Calculated properties

orthorhombic cesium cyanide (CsCN) (space group Pmmn, no. 59) by LDA => volume of the conventional unit cell 169.4 Å³, number of formula units Z 2, volume per atom 28.23 Å³
monoclinic In2B2PAs3 (space group Cm, no. 8) by PET-OMat-S (machine-learned potential) => volume of the conventional unit cell (Z = 2) 321.5 Å³, volume per atom 20.09 Å³
monoclinic zirconium fluoride by r2SCAN => volume of the conventional unit cell (60 atoms) 736.2 Å³
Mg7In (space group Fm-3m) by AM05 => volume of the conventional unit cell (Z = 4) 723.2 Å³, volume per atom 22.60 Å³
CsCl-type ZrRu by rVV10 => volume of the conventional unit cell (Z = 1) 35.76 Å³
hexagonal lithium phosphide by PBEsol => volume of the conventional unit cell 117.0 Å³, number of atoms in the cell 8
TiCuAl2 (space group P4/mmm) by MACE-MPA-0 (machine-learned potential) => volume of the conventional unit cell 58.38 Å³, number of formula units Z 1
monoclinic ZrVO4 (space group Pc, no. 7) by r2SCAN => volume of the conventional unit cell 128.7 Å³, number of formula units Z 2
orthorhombic Ca2Hg (space group Pnma, no. 62) by r2SCAN+rVV10 => volume of the conventional unit cell (Z = 4) 367.7 Å³, volume per atom 30.64 Å³
orthorhombic GaAl2As3 (space group Immm, no. 71) by SG4 => volume of the conventional unit cell (12 atoms) 218.1 Å³
CuPt-ordered InGaP2 by PBE => volume of the conventional unit cell (hexagonal axes, 12 atoms) 283.5 Å³
monoclinic BaZr9C6O6 (space group C2/m, no. 12) by r2SCAN => volume of the conventional unit cell 661.3 Å³, number of atoms in the cell 44
hexagonal Ti2RuNiAl2 (space group P-6m2, no. 187) by r2SCAN => volume of the conventional unit cell (6 atoms) 85.68 Å³, volume per atom 14.28 Å³
monoclinic Ti3CrC (space group P21/m, no. 11) by r2SCAN => volume of the conventional unit cell (20 atoms) 279.8 Å³, volume per atom 13.99 Å³
ZnIn5N6 (space group P31m) by r2SCAN+rVV10 => volume of the conventional unit cell (12 atoms) 177.8 Å³
tetragonal ZrAgGa2 (space group P4/mmm, no. 123) by SevenNet-l3i5 (machine-learned potential) => volume of the conventional unit cell (4 atoms) 71.95 Å³, volume per atom 17.99 Å³